DFT results

## Ti$_{3}$NiRh$_{2}$GaAl$_{2}$ (Amm2, no. 38)
r2SCAN results
reflectivity (450 nm): 57 %
reflectivity (550 nm): 54 %
reflectivity (633 nm): 55 %
reflectivity (650 nm): 55 %